First-principles data

IrY₃O₆(0001) (space group R3̄) was studied in r2SCAN (remark: may be polar), where its surface energy equals 1.33 J m-2. The (02-21) surface of AgTe3 (space group R-3m) was studied in r2SCAN, where its surface energy equals 0.12 J m-2.